Computed values

We ran TM on tetragonal CeTeCl [P4/nmm, No. 129] and found that its total magnetic moment per atom is 0.33 μB/atom.